We ran r2SCAN+DMFT at 600 K with a fixed double counting on TiCrC$_2$ (P6$_3$/mmc, No. 194) and found that its relative DMFT spectral weight of the magnetic ions at the poorer gap edge (taken as 0 for no gap or a gap set by a wide band) is 0.00 % and its electronic heat capacity coefficient by DMFT is 0.96 mJ/(mol K²). We ran PET-OMAD-S (machine-learned potential) on Sc$_3$CSn (Pm$\bar{3}$m, No. 221) and found that its isotropically averaged linear thermal expansion coefficient (TEC) at 300 K is 7.880 ppm/°C, its Grüneisen γ(300 K) is 1.230, its molar heat capacity at constant pressure and 300 K is 108.30 J/(mol K) and its third-law entropy at 298.15 K is 125.70 J/(mol K). When IrNb$_4$S$_8$ (P6$_3$/mmc, No. 194) is calculated with r²SCAN, the energy above the ground-state hull is 0.0 meV atom⁻¹, the cohesive energy is 5.52 eV/atom, the total density of states (TDOS) at E$_F$ is 0.23 per eV per atom, the unrenormalized Sommerfeld coefficient γ$_0$ is 7.2 mJ/(mol K²), the theoretical density is 5.90 g/cc and the heat of formation with spin-orbit effects included is -1.179 eV/atom. We ran r²SCAN on Ni$_5$IrGe$_2$ (Pbam, No. 55) and found that its energy above the ground-state hull is 25 meV atom⁻¹, its cohesive energy is 4.97 eV/atom, its total density of states (TDOS) at E$_F$ is 0.56 per eV per atom, its unrenormalized Sommerfeld coefficient γ$_0$ is 10.56 mJ/(mol K²), its theoretical density is 11.21 g/cc and its heat of formation with spin-orbit effects included is -0.205 eV/atom. We ran r²SCAN on NbPd$_7$Sb$_2$ (I4/mmm, No. 139) and found that its energy above the ground-state hull is 64 meV atom⁻¹, its cohesive energy is 4.40 eV/atom, its total density of states (TDOS) at E$_F$ is 0.66 per eV per atom, its unrenormalized Sommerfeld coefficient γ$_0$ is 15.5 mJ/(mol K²), its theoretical density is 10.15 g/cc and its heat of formation with spin-orbit effects included is -0.376 eV/atom. We ran r²SCAN on YTiGe (I4/mmm) and found that its constant-volume heat capacity at 50 K is 18.6 J/(mol K), its constant-volume heat capacity at 100 K is 47.7 J/(mol K), its constant-volume heat capacity at 200 K is 66.3 J/(mol K), its constant-volume heat capacity at 298 K is 70.8 J/(mol K), its constant-volume heat capacity at 600 K is 73.8 J/(mol K) and its constant-volume heat capacity at 1000 K is 74.4 J/(mol K). We ran r²SCAN on Ti2TaP2 (P4/mbm) and found that its energy above the ground-state hull is 72 meV atom⁻¹, its cohesive energy is 5.90 eV/atom, its total density of states (TDOS) at E$_F$ is 0.56 per eV per atom, its unrenormalized Sommerfeld coefficient γ$_0$ is 6.60 mJ/(mol K²), its theoretical density is 7.69 g/cc and its heat of formation with spin-orbit effects included is -1.079 eV/atom. When Y$_2$Ni$_3$ (Cmce, No. 64) is calculated with r²SCAN, the energy above the ground-state hull is 13 meV atom⁻¹, the cohesive energy is 4.80 eV/atom, the total density of states (TDOS) at E$_F$ is 0.64 per eV per atom, the unrenormalized Sommerfeld coefficient γ$_0$ is 7.55 mJ/(mol K²) and the theoretical density is 6.79 g/cc. When alpha-BiBO (BiB3O6) (C2, No. 5) is calculated with r2SCAN, harmonic, at constant volume, the constant-volume heat capacity at 298 K (r2SCAN, harmonic approximation) is 141 J/(mol K). Experimentally, BiB3O6 (C2) has a heat capacity of 169 J/(mol K) (323 K). When Y$_2$Fe$_3$Ir$_2$B$_4$ (Fmmm, No. 69) is calculated with r²SCAN, the energy above the ground-state hull is 95 meV atom⁻¹, the cohesive energy is 6.06 eV/atom, the total density of states (TDOS) at E$_F$ is 0.48 per eV per atom, the unrenormalized Sommerfeld coefficient γ$_0$ is 12.4 mJ/(mol K²), the theoretical density is 8.95 g/cc and the heat of formation with spin-orbit effects included is -0.488 eV/atom. When Ti4Ta2In3C3 (C2/c) is calculated with r²SCAN, the energy above the ground-state hull is 0.0 meV atom⁻¹, the cohesive energy is 6.11 eV/atom, the total density of states (TDOS) at E$_F$ is 0.43 per eV per atom, the unrenormalized Sommerfeld coefficient γ$_0$ is 12.0 mJ/(mol K²), the theoretical density is 8.51 g/cc and the heat of formation with spin-orbit effects included is -0.716 eV/atom. We ran PBEsol+DMFT on NiPt$_2$Cu$_4$ (R3m, No. 160) and found that its electronic specific-heat coefficient γ is 24.115 mJ/(mol K²).